DFT (r2SCAN) run on Zr5FeZn4 (space group P4/mmm) finished: calculated density = 7.13 g/cm³